Computed values

[WC] Pt4SiPb3 (space group Pm): calculated energy gap = 0.00 eV
[r2SCAN+rVV10] triclinic Na₂SiTe₄ (space group P1̄, no. 2): shear modulus G = 4.2 GPa, Young's modulus E = 11.2 GPa
[SCAN] rock-salt TiN (space group Fm-3m): D(E) averaged from about 0.2 eV below to about 0.2 eV above E_F = 0.413 states/eV per atom, ⟨v_F⟩ = 7.252 10⁵ m/s
[PBE] hexagonal LiGaSb (space group P6₃/mmc, no. 194) (remark: doubtful: it includes the strain energy of another functional's geometry): E_form = -0.25 eV/atom